formula; symmetry; theory; result
C16H24Cl4CuN2; C2; r²SCAN+rVV10; "m*_DOS (electrons) 11 m_0; NC (300 K) 9e+20 cm⁻³; energy separation to the next conduction band of the same spin 2.42 eV; energy of the opposite-spin conduction band minimum above the CBM 2.51 eV; hole mass 23 m_0; hole DOS mass mdh 6.7 m_0"
NbRhTe5; Cmcm; r²SCAN+rVV10; "rhodium 4d occupation number per atom 8.4; occupied Rh 4d band centre relative to EF -2.51 eV; niobium 4d occupation number per atom 4.3; occupied Nb 4d band centre relative to EF -2.50 eV; tellurium 5s occupation number per atom 1.8; occupied Te 5s band centre relative to EF -11.27 eV"